With r²SCAN+D3(BJ), we obtain for Nb2GeSe2 (R-3m) (-2.4% uniaxial strain along [1-100]) a mean transverse strain of 0.787 %.